[r2SCAN+rVV10] amorphous Ge29Sb12Se37S22 (remark: a learned potential made the glass): Born effective charge averaged over Ge atoms = 2.40 e, Born effective charge averaged over S atoms = -1.87 e, Born effective charge averaged over Sb atoms = 2.77 e, Born effective charge averaged over Se atoms = -1.62 e
[r2SCAN+rVV10] a-AlMgON (41.7 at.% Al, 4.6 at.% Mg, 26.9 at.% O and 26.9 at.% N) (remark: a learned potential made the glass): Born effective charge averaged over Al atoms = 2.59 e, Born effective charge averaged over Mg atoms = 2.04 e, Born effective charge averaged over N atoms = -2.32 e, Born effective charge averaged over O atoms = -2.05 e
[r2SCAN+rVV10] amorphous hafnium zirconium lanthanum oxide (Hf0.52Zr0.39La0.09O1.955) (remark: a learned potential made the glass): Born effective charge averaged over Hf atoms = 5.01 e, Born effective charge averaged over La atoms = 4.36 e, Born effective charge averaged over O atoms = -2.53 e, Born effective charge averaged over Zr atoms = 5.05 e